First-principles data

CrWY2Si2C (space group Cm, monoclinic) by r2SCAN → magnetization M 0.1 μ_B/atom
Cd2AuCs (space group R3m, rhombohedral) by vdW-DF3-opt2 → magnetization M 0.0 μ_B/atom
FeBi2PbO6 (space group R3), R3 order with 29% unlike pairs by PBEsol → magnetization M 0.2 μ_B/atom
Li2YMnSe4 (space group P2/m) by r2SCAN → magnetization M 0.5 μ_B/atom
V3Te (space group Pm-3n, cubic) by r2SCAN+rVV10 → magnetization M 0.0 μ_B/atom
AlAgGeTe4 (space group I-4, tetragonal) by HSE06 → magnetization M 0.0 μ_B/atom
Nb4Ba2NaO12 (space group P4/mmm, tetragonal) by r2SCAN → magnetization M 0.0 μ_B/atom
ScTaO7S (space group C2/c, monoclinic) by r2SCAN+rVV10 → magnetization M 0.0 μ_B/atom
Heusler InMnCu2 by r2SCAN → magnetization M 1.0 μ_B/atom; vs experiment: saturation moment per atom 1.01 μB (L2_1 (Heusler), per Mn atom, from saturation magnetisation at 0 K, magnetic measurements)
Ga2NiLa (space group C2/m, monoclinic) by r2SCAN → magnetization M 0.0 μ_B/atom
HfZr3CN3 (space group Pm-3m) by r2SCAN → magnetization M 0.0 μ_B/atom
TcMo4SiB2 (space group Fmm2, orthorhombic) by r2SCAN → magnetization M 0.0 μ_B/atom
Nb2TiO4 (space group P-1, triclinic) by r2SCAN+U → magnetization M 0.1 μ_B/atom
ZnCo4V3 (space group R-3m, rhombohedral), at the lattice parameters of Ti3Co4Zn by r2SCAN → magnetization M 0.6 μ_B/atom
AlSi6 (space group Imma, orthorhombic) by r2SCAN → magnetization M 0.0 μ_B/atom
Pd2V (space group Immm, orthorhombic) by r2SCAN → magnetization M 0.0 μ_B/atom
NpRbCl6 (space group P-31c, trigonal) by r2SCAN+U → magnetization M 0.0 μ_B/atom
V3SrNSe4 (space group Pmma, orthorhombic) by r2SCAN → magnetization M 0.0 μ_B/atom
Na2SrMnV2O8 (space group P21/c) by r2SCAN+U → magnetization M 0.4 μ_B/atom
ordered HfTe0.5SeS0.5 (space group P2/m, monoclinic) by r2SCAN → magnetization M 0.0 μ_B/atom
Mn2SrSb2 (space group P-3m1, trigonal), -2% (0001) biaxial strain by HISS (remark: not the ground state; doubtful: it relaxed to a cell whose proportions differ from the given one's by over 8%) → magnetization M 2.0 μ_B/atom
Mg2SrN2 (space group P-3m1, trigonal) by r2SCAN+rVV10 → magnetization M 0.0 μ_B/atom
Li4ScUO6 (space group C2) by r2SCAN+U → magnetization M 0.1 μ_B/atom
RuCaBaBO6 (space group F-43m, cubic) by MVS (remark: not the ground state) → magnetization M 0.3 μ_B/atom
NpOCl4 (space group I4/m, tetragonal) by r2SCAN+rVV10 → magnetization M 0.0 μ_B/atom
FeTlO3 (space group R-3), +0.75% shear strain between [1-100] and [11-20] by HSE06 → magnetization M 0.0 μ_B/atom
MoMn2Sr3O9 (space group P-3m1, trigonal) by r2SCAN+U → magnetization M 0.5 μ_B/atom
Co2Zr4N (space group Fd-3m, cubic) by r2SCAN → magnetization M 0.0 μ_B/atom
CuPd4Fe (space group Cmmm, orthorhombic) by r2SCAN → magnetization M 0.7 μ_B/atom
V5FeO12 (space group P1, triclinic) by r2SCAN+U → magnetization M 0.4 μ_B/atom
In2CdCu2Se5 (space group C2221, orthorhombic) by r2SCAN → magnetization M 0.0 μ_B/atom
Fe5V4Ta (space group P4/mmm, tetragonal) by r2SCAN → magnetization M 0.5 μ_B/atom